[r2SCAN] monoclinic Ca2Ag2Ga3 (No. 12): CIE 1976 lightness = 83, CIE 1976 a* coordinate = 0.00, CIELAB yellow-blue coordinate b* = 1, CIELAB chroma C* = 1
[r2SCAN] V2WMoC3 (Cm): CIE 1976 lightness = 78, CIE 1976 a* coordinate = 0.00, CIELAB yellow-blue coordinate b* = 1, CIELAB chroma C* = 1